Simulation summary

cubic Pa3Rh3Sb4 (I-43d, no. 220), V_Rh; r2SCAN with HSE06 band edges (remark: further charges may be stable); zero-phonon line for hole capture in charge state 0: 0.56 eV; lattice reorganization energy λ (h⁺ capture, initial q = 0): 0.05 eV; peak emission energy Eem for hole capture at charge 0 (if radiative): 0.50 eV; photoluminescence linewidth at 300 K for recombination of a valence-band hole with the defect in charge state 0: 0.12 eV
MgO (Fm-3m), O vacancy; r2SCAN with HSE06 band edges (remark: further charges may be stable); zero-phonon line for hole capture in charge state 0: 3.92 eV; lattice reorganization energy λ (h⁺ capture, initial q = 0): 1.18 eV; mean phonon energy of the q → q + 1 hole-capture transition with q = 0: 69 meV; Huang–Rhys factor S (lower bound, hole capture, q = 0): 17.3; classical activation barrier to radiationless hole capture at a centre of charge 0: 1.58 eV; peak emission energy Eem for hole capture at charge 0 (if radiative): 2.73 eV
monoclinic tritin tetroxide (P2_1/c, no. 14), N_O, Wyck. 4e, frac. coords [0.1, 0.2, 0.72]; HSE06 (remark: further charges may be stable); zero-phonon energy for electron capture at a centre of charge 0: 1.82 eV; relaxation energy for electron capture in charge state 0: 0.84 eV; mean phonon energy ħω for electron capture at q = 0: 47 meV; Huang–Rhys factor S (lower bound, electron capture, q = 0): 18.0; classical barrier for nonradiative electron capture in the 0 charge state: 0.29 eV; free-to-bound emission peak (radiative electron capture, initial q = 0): 0.98 eV
orthorhombic K3NbSe4 (Pnma, no. 62), W_Nb; r2SCAN+rVV10 with HSE06 band edges; zero-phonon line for hole capture in charge state 0: 1.65 eV; lattice reorganization energy λ (h⁺ capture, initial q = 0): 0.31 eV; mean phonon energy of the q → q + 1 hole-capture transition with q = 0: 26 meV; Huang–Rhys factor S (lower bound, hole capture, q = 0): 11.7; classical activation barrier to radiationless hole capture at a centre of charge 0: 1.47 eV; peak emission energy Eem for hole capture at charge 0 (if radiative): 1.34 eV
BiCdS2Br (C2/m), S vacancy, site 4i at 0.36 0 0.95; r2SCAN with HSE06 band edges (remark: further charges may be stable); zero-phonon line for hole capture in charge state 0: 1.54 eV; lattice reorganization energy λ (h⁺ capture, initial q = 0): 0.72 eV; mean phonon energy of the q → q + 1 hole-capture transition with q = 0: 15 meV; Huang–Rhys factor S (lower bound, hole capture, q = 0): 49.3; classical activation barrier to radiationless hole capture at a centre of charge 0: 0.24 eV; peak emission energy Eem for hole capture at charge 0 (if radiative): 0.83 eV
monoclinic YCuSe2 (P2/m, no. 10), Y_Cu; r2SCAN with HSE06 band edges (remark: further charges may be stable); zero-phonon line for hole capture in charge state +1: 1.42 eV; lattice reorganization energy λ (h⁺ capture, initial q = +1): 0.18 eV; mean phonon energy of the q → q + 1 hole-capture transition with q = +1: 23 meV; Huang–Rhys factor S (lower bound, hole capture, q = +1): 7.8; classical activation barrier to radiationless hole capture at a centre of charge +1: 2.21 eV; peak emission energy Eem for hole capture at charge +1 (if radiative): 1.25 eV
InSb2S4Cl (C2/m), Sb on In's site; r2SCAN+rVV10 with HSE06 band edges (remark: further charges may be stable); zero-phonon energy for electron capture at a centre of charge +2: 1.60 eV; relaxation energy for electron capture in charge state +2: 0.64 eV; mean phonon energy ħω for electron capture at q = +2: 30 meV; Huang–Rhys factor S (lower bound, electron capture, q = +2): 21.4; classical barrier for nonradiative electron capture in the +2 charge state: 0.36 eV; free-to-bound emission peak (radiative electron capture, initial q = +2): 0.96 eV
4H-silicon carbide (P6_3mc, no. 186), Fe_i; r2SCAN with HSE06 band edges; zero-phonon line for hole capture in charge state 0: 1.69 eV; lattice reorganization energy λ (h⁺ capture, initial q = 0): 0.45 eV; peak emission energy Eem for hole capture at charge 0 (if radiative): 1.24 eV; photoluminescence linewidth at 300 K for recombination of a valence-band hole with the defect in charge state 0: 0.46 eV
triclinic CaHfTi2O7 (P-1, no. 2), V_Hf, Wyck. 2i, x/a = 0.25, y/b = 1.0, z/c = 0.48; r2SCAN with HSE06 band edges; zero-phonon energy for electron capture at a centre of charge 0: 2.37 eV; relaxation energy for electron capture in charge state 0: 1.27 eV; mean phonon energy ħω for electron capture at q = 0: 92 meV; Huang–Rhys factor S (lower bound, electron capture, q = 0): 13.8; classical barrier for nonradiative electron capture in the 0 charge state: 0.24 eV; free-to-bound emission peak (radiative electron capture, initial q = 0): 1.10 eV
CdSiAsP (I212121), Nb on Si's site; r2SCAN with HSE06 band edges; zero-phonon energy for electron capture at a centre of charge +1: 1.13 eV; relaxation energy for electron capture in charge state +1: 0.09 eV; free-to-bound emission peak (radiative electron capture, initial q = +1): 1.03 eV; emission bandwidth at 300 K for electron capture by a center of charge +1: 0.16 eV
brannerite-type CdV2O6 (C2/m), F on O's site, site 4i at 0.33 0 0.87; r2SCAN with HSE06 band edges (remark: further charges may be stable); zero-phonon line for hole capture in charge state 0: 2.36 eV; lattice reorganization energy λ (h⁺ capture, initial q = 0): 0.45 eV; mean phonon energy of the q → q + 1 hole-capture transition with q = 0: 91 meV; Huang–Rhys factor S (lower bound, hole capture, q = 0): 4.9; classical activation barrier to radiationless hole capture at a centre of charge 0: 2.04 eV; peak emission energy Eem for hole capture at charge 0 (if radiative): 1.91 eV
BaGa2As2 (P21/c), Ga vacancy, site 4e at 0.44 0.01 0.76; r2SCAN+rVV10 with HSE06 band edges; zero-phonon line for hole capture in charge state -3: 1.03 eV; lattice reorganization energy λ (h⁺ capture, initial q = -3): 0.31 eV; mean phonon energy of the q → q + 1 hole-capture transition with q = -3: 14 meV; Huang–Rhys factor S (lower bound, hole capture, q = -3): 21.8; classical activation barrier to radiationless hole capture at a centre of charge -3: 0.41 eV; peak emission energy Eem for hole capture at charge -3 (if radiative): 0.72 eV
tetragonal Sr2ZnN2 (I4/mmm, no. 139), N_i; r2SCAN with HSE06 band edges; zero-phonon energy for electron capture at a centre of charge +1: 1.06 eV; relaxation energy for electron capture in charge state +1: 0.48 eV; mean phonon energy ħω for electron capture at q = +1: 57 meV; Huang–Rhys factor S (lower bound, electron capture, q = +1): 8.4; classical barrier for nonradiative electron capture in the +1 charge state: 0.17 eV; free-to-bound emission peak (radiative electron capture, initial q = +1): 0.58 eV
orthorhombic Rb2Mg5As4 (Cmcm, no. 63), Cu_Mg, 8g site at (0.14, 0.37, 0.25); r2SCAN+rVV10 with HSE06 band edges (remark: further charges may be stable); zero-phonon energy for electron capture at a centre of charge 0: 1.33 eV; relaxation energy for electron capture in charge state 0: 0.23 eV; mean phonon energy ħω for electron capture at q = 0: 28 meV; Huang–Rhys factor S (lower bound, electron capture, q = 0): 8.2; classical barrier for nonradiative electron capture in the 0 charge state: 1.28 eV; free-to-bound emission peak (radiative electron capture, initial q = 0): 1.10 eV
HfZrO4 (Cmmm), O vacancy, site 4j at 0 0.19 0.5; DD-RSH-CAM (remark: further charges may be stable); zero-phonon line for hole capture in charge state +1: 4.34 eV; lattice reorganization energy λ (h⁺ capture, initial q = +1): 1.21 eV; mean phonon energy of the q → q + 1 hole-capture transition with q = +1: 54 meV; Huang–Rhys factor S (lower bound, hole capture, q = +1): 22.3; classical activation barrier to radiationless hole capture at a centre of charge +1: 2.02 eV; peak emission energy Eem for hole capture at charge +1 (if radiative): 3.13 eV
tetragonal CuMg2GaS4 (I-42m, no. 121), Li_Mg; r2SCAN with HSE06 band edges (remark: further charges may be stable); zero-phonon energy for electron capture at a centre of charge 0: 2.23 eV; relaxation energy for electron capture in charge state 0: 0.22 eV; mean phonon energy ħω for electron capture at q = 0: 36 meV; Huang–Rhys factor S (lower bound, electron capture, q = 0): 6.0; classical barrier for nonradiative electron capture in the 0 charge state: 4.65 eV; free-to-bound emission peak (radiative electron capture, initial q = 0): 2.01 eV